{"compound": "Sc3LaS6", "space_group": "P2_1/m", "system": "hole transport", "method": "HSE06 + spin-orbit coupling", "Seebeck coefficient at 300 K (doping 1e+18 per cm³) [μV/K]": 443, "Seebeck coefficient at 300 K (doping 1e+19 per cm³) [μV/K]": 250, "Seebeck coefficient at 300 K (doping 1e+20 per cm³) [μV/K]": 91, "Seebeck coefficient at 300 K (doping 1e+21 per cm³) [μV/K]": 6}
{"compound": "In8AuAg3", "space_group": "P422", "method": "GGA-PBEsol", "highest zone-centre vibration of the computed cell [cm⁻¹]": 167.8, "energy of mixing from AgIn2 and AuIn2 in the I4/mcm structure [meV/atom]": -3.880}
{"compound": "SrZnS2O8", "space_group": "R-3", "method": "r²SCAN", "electron density of states mass [m_e]": 0.52, "effective density of conduction states at 300 K [per cm³]": 9.5e+18, "distance to the next conduction band [eV]": 2.26, "hole mass [m_e]": 4.2, "hole density of states mass [m_e]": 18, "effective density of valence states at 300 K [per cm³]": 1.9e+21}
{"compound": "Fe2WV", "space_group": "P4/mmm", "method": "r²SCAN", "energy of formation [eV/atom]": 0.09}
{"compound": "Ca2Mg5Si8O24H2", "space_group": "C2/m", "method": "r²SCAN", "rms displacement along one axis at 298 K (Ca) [Å]": 0.087, "rms displacement along one axis at 298 K (Mg) [Å]": 0.072, "rms displacement along one axis at 298 K (H) [Å]": 0.162, "rms displacement along one axis at 298 K (Si) [Å]": 0.063, "rms displacement along one axis at 298 K (O) [Å]": 0.080}
{"compound": "SrGa2P2", "space_group": "P63/mmc", "system": "at 600 K", "method": "r²SCAN", "cubic forces at classical thermal displacements percent of harmonic": 25, "four phonon percent of heat carrying phonons scattering": 13, "tunnelling percent of conductivity": 4}
{"compound": "Sc2CoPt", "space_group": "P4/mmm", "method": "r²SCAN", "nearest neighbours (Sc–Co) [Å]": 2.80, "nearest neighbours (Sc–Pt) [Å]": 2.80}
{"compound": "AlMg14La", "space_group": "Amm2", "method": "r²SCAN", "electrons per atom (filled shells, La 5d)": 3.6, "band centre from the Fermi level (filled shells, La 5d) [eV]": -1.39, "electrons per atom (filled shells, La 4f)": 0.1, "band centre from the Fermi level (filled shells, La 4f) [eV]": -1.11, "electrons per atom (filled shells, Al 3p)": 3.2, "band centre from the Fermi level (filled shells, Al 3p) [eV]": -2.18}